Simulation summary

formula	symmetry	method	remark	result
PdCu2Ag	P4/mmm	OFR2	-	cell volume V 54.04 Å³; number of formula units Z 1; volume per atom 13.51 Å³
oxygen difluoride (OF₂)	No. 41	HSEsol	-	cell volume V 245.6 Å³; number of formula units Z 4
Zn₃Cd₂S₄Se	No. 160	GGA-PBEsol	-	cell volume V (hexagonal axes, 30 atoms) 658.8 Å³; volume per atom 21.96 Å³
Al₇Cu	No. 47	MACE-MPA-0 (machine-learned potential)	-	cell volume V 126.3 Å³; number of atoms in the cell 8; volume per atom 15.79 Å³
LaGa2	P6/mmm	r²SCAN	-	cell volume V (3 atoms) 71.76 Å³
Ta₅Ti	No. 10	r²SCAN	-	cell volume V (6 atoms) 107.2 Å³
Al₄GaSb₂As₃	No. 119	r²SCAN+D3(BJ)	-	cell volume V 498.5 Å³; number of formula units Z 2
In₃Al₃SbAs₅	No. 8	HSE	-	cell volume V 651.4 Å³; number of atoms in the cell 24
Ba2Zn2SiSn	P-6m2	PBEsol+D3	-	cell volume V (6 atoms) 166.0 Å³
Al₂HgGeSb₄	No. 121	r²SCAN	-	cell volume V (16 atoms) 485.8 Å³
ZnPt₂Li	No. 123	GGA-PBEsol	-	cell volume V (Z = 1) 52.36 Å³
FeCo₅Ti₆	No. 71	r²SCAN	-	cell volume V 319.6 Å³; number of formula units Z 2; volume per atom 13.32 Å³
Bi2GeS	I-42d	SG4	doubtful: it relaxed to a cell whose proportions differ from the given one's by over 8%	cell volume V 511.6 Å³; number of formula units Z 4; volume per atom 31.98 Å³
CdTiSeO6	P312	PET-OMAD-S+D3(BJ) (machine-learned potential)	-	cell volume V (Z = 1) 101.5 Å³
Ag₂FeLa₈	No. 12	r²SCAN	-	cell volume V 724.2 Å³; number of atoms in the cell 22; volume per atom 32.92 Å³
Mn5CdSe	P4/mmm	PET-OMat-S (machine-learned potential)	-	cell volume V (7 atoms) 112.4 Å³; volume per atom 16.05 Å³
strontium orthoplumbate (Sr₂PbO₄)	No. 139	HSE	-	cell volume V 225.9 Å³; number of atoms in the cell 14
AuNiCs₂F₆	No. 225	CHGNet 0.3.0 (machine-learned potential)	-	cell volume V (40 atoms) 679.6 Å³
zirconium tungstate (ZrW₂O₈)	No. 164	HSE06+D3	doubtful: two programs disagree under rVV10	cell volume V 185.3 Å³; number of formula units Z 1
BiTeO₃I	No. 14	r²SCAN+rVV10	-	cell volume V 499.0 Å³; number of formula units Z 4; volume per atom 20.79 Å³
Al2Te5	C2/m	r²SCAN	-	cell volume V (Z = 2) 442.5 Å³
Cu₂Sc₂GeSiSb₂	No. 115	HSE	-	cell volume V 147.1 Å³; number of atoms in the cell 8
B₄Sb₃P	No. 215	r²SCAN	-	cell volume V 130.6 Å³; number of formula units Z 1
CdLa₂S₄	No. 122	r²SCAN+rVV10	-	cell volume V (Z = 4) 649.6 Å³
In₂MgSr	No. 225	r²SCAN	-	cell volume V (16 atoms) 441.4 Å³
Sn₄Mg₆Ba	No. 187	r²SCAN	-	cell volume V (11 atoms) 289.0 Å³
SnGe	No. 186	rev-vdW-DF2	-	cell volume V 121.4 Å³; number of atoms in the cell 4
MnNi₂Te₃	No. 59	r²SCAN+rVV10	-	cell volume V (Z = 2) 264.2 Å³; volume per atom 22.02 Å³
Sn₈Ba₁₅KTe₂₄	No. 1	HSEsol	-	cell volume V (Z = 1) 1877 Å³; volume per atom 39.11 Å³
RhNaK₂I₄Br₂	No. 12	DFT-LDA	-	cell volume V (Z = 2) 660.9 Å³
BiGa₂Co₄Nb₄Sb	No. 82	GGA-PBEsol	-	cell volume V (24 atoms) 392.7 Å³
MoW₂S₅Se	No. 8	rVV10	-	cell volume V (Z = 2) 343.0 Å³